First-principles data

According to DFT (PBE), B1 yttrium monoselenide has a unit cell volume of 192.2 Å³ and a number of atoms in the cell of 8.
According to DFT (PBEsol), orthorhombic ordered Sn₃Al₀.₅Ga₀.₅N [Amm2] has a volume of the conventional unit cell of 400.8 Å³, a number of atoms in the cell of 20 and a volume per atom of 20.04 Å³.
At the SOGGA level, monoclinic Ag₅SbS₄ [C2/m] shows a cell volume V of 377.2 Å³, a number of atoms in the cell of 20 and a volume per atom of 18.86 Å³.
According to r2SCAN meta-GGA, tetragonal Ba₂O(O₂) [P4/nmm] has a unit cell volume (10 atoms) of 186.8 Å³.
According to HSE06 hybrid DFT, tetragonal VGaFe₂ intermetallic [P4/mmm] has a volume of the unit cell (4 atoms) of 45.33 Å³ and a volume per atom of 11.33 Å³.
At the r2SCAN meta-GGA level, orthorhombic NaTiON [Pbcm] shows a unit cell volume (16 atoms) of 205.1 Å³.
According to DFT (PBE), tetragonal TiAu₂ intermetallic [I4/mmm] has a volume of the unit cell (Z = 2) of 103.3 Å³.
According to r2SCAN meta-GGA, orthorhombic SmNiGa₄ intermetallic [Cmcm] has a volume of the unit cell (Z = 4) of 412.8 Å³.
At the optB88-vdW level, monoclinic Cd₇S₂Se₂Te₃ [C2/m] shows a cell volume V (Z = 2) of 713.0 Å³.
According to PET-MAD-S 1.6 (machine-learned potential), tetragonal ScPtAg intermetallic [P4/nmm] has a conventional cell volume (Z = 2) of 108.6 Å³.
According to DFT (PBEsol), trigonal strontium magnesium antimonide SrMg₅Sb₄ [P3̄m1] has a conventional cell volume (Z = 1) of 277.5 Å³ and a volume per atom of 27.75 Å³.
At the HISS level, TiWCoCu [Pmmm] shows a unit cell volume of 52.17 Å³ and a number of formula units Z of 1.
At the PET-MAD-S 1.6 (machine-learned potential) level, trigonal GaB₂As₂Sb [P3m1] shows a unit cell volume of 108.4 Å³, a number of formula units Z of 1 and a volume per atom of 18.07 Å³.
According to PET-MAD-S 1.6 (machine-learned potential), SbTaC2 [P63mc] (remark: doubtful: it relaxed to a cell whose proportions differ from the given one's by over 8%) has a cell volume V of 150.3 Å³ and a number of formula units Z of 2.
At the optB88-vdW level, Cd2TeSe [P-4m2] shows a unit cell volume of 132.7 Å³ and a number of formula units Z of 1.
At the r2SCAN meta-GGA level, orthorhombic Sc₂MoRu₃ intermetallic [Cmmm] shows a conventional cell volume of 188.9 Å³ and a number of formula units Z of 2.
According to r2SCAN meta-GGA, tetragonal barium cobalt silicide BaCo₂Si₂ [I4/mmm] has a cell volume (Z = 2) of 186.8 Å³.
At the MACE-MPA-0 (machine-learned potential) level, hexagonal Cu₅Ni intermetallic [P6̄m2] shows a unit cell volume of 70.80 Å³ and a number of formula units Z of 1.
According to r2SCAN+rVV10, CoTe2 [R-3m] has a unit cell volume (hexagonal axes) of 210.5 Å³, a number of formula units Z of 3 and a volume per atom of 23.39 Å³.
At the DFT-LDA level, rhombohedral CuAlOSe [R3m] shows a unit cell volume (hexagonal axes, 12 atoms) of 176.6 Å³ and a volume per atom of 14.71 Å³.
According to r2SCAN meta-GGA, cubic zirconium arsenide Zr₃As₄ [I4̄3d] has a cell volume V (Z = 4) of 544.8 Å³.
At the DFT (PBEsol) level, NaCN [Pnma] shows a unit cell volume (12 atoms) of 316.5 Å³.
At the rev-vdW-DF2 level, monoclinic SnGeS₄ [P2₁] shows a volume of the unit cell of 318.0 Å³ and a number of formula units Z of 2.
At the r2SCAN meta-GGA level, tetragonal Mg₄IrCu intermetallic [I422] shows a conventional cell volume (Z = 2) of 215.7 Å³.